## Ni2As2O7 (space group P1)
r²SCAN+U results
Θ_CW: -38 K

## MnSnOCl2 (space group Cmcm, no. 63)
r²SCAN+U+rVV10 shifted to the HSE06 gap results
refractive index along the a axis at 589 nm: 2.22
real part of the refractive index for E ∥ b at 589 nm: 2.11
index of refraction along c at a wavelength of 589 nm: 2.23